1. ordoñezite (ZnSb₂O₆): HSE06 complexity factor of the electrons in HSE06 1, electron mass in HSE06, in the lightest direction 0.24 mₑ, electron mass in HSE06, in the heaviest direction 0.29 mₑ, least vertical distance from the electrons' band to the next, near its edge, in HSE06 2.48 eV, assured complexity factor of the electrons in HSE06 1, assured density-of-states mass of the electrons in HSE06 0.26 mₑ
2. monoclinic Zn₃Mo₂O₉ (space group P2₁/m, No. 11): HSE06 complexity factor of the electrons in HSE06 0.8, electron mass in HSE06, in the lightest direction 3.07 mₑ, electron mass in HSE06, in the heaviest direction 11.71 mₑ, least vertical distance from the electrons' band to the next, near its edge, in HSE06 0.08 eV, assured complexity factor of the electrons in HSE06 0.8, assured density-of-states mass of the electrons in HSE06 3.51 mₑ
3. orthorhombic Ba₄In₆O₁₃ (space group Iba2, No. 45): HSE06 complexity factor of the electrons in HSE06 1, electron mass in HSE06, in the lightest direction 0.29 mₑ, electron mass in HSE06, in the heaviest direction 0.32 mₑ, least vertical distance from the electrons' band to the next, near its edge, in HSE06 1.53 eV, assured complexity factor of the electrons in HSE06 1, assured density-of-states mass of the electrons in HSE06 0.30 mₑ